r²SCAN gives aluminum antimonate (AlSbO4) in I-4 (remark: doubtful: two programs disagree under PBEsol) a Sb-site bond length averaged over the 4 nearest neighbours of 1.866 angstrom.